{"compound": "Ca3Mg5Si8O24", "space_group": "P1, no. 1", "method": "r2SCAN", "elastic constant (C11) [GPa]": 234, "elastic constant (C12) [GPa]": 61.5, "elastic constant (C13) [GPa]": 63.3, "elastic constant (C22) [GPa]": 219, "elastic constant (C23) [GPa]": 61.4, "elastic constant (C33) [GPa]": 215}